Computed values

We ran r2SCAN on TiNiSi-type LaPtSn and found that its conventional cell volume is 290.0 Å³, its number of atoms in the cell is 12 and its volume per atom is 24.17 Å³.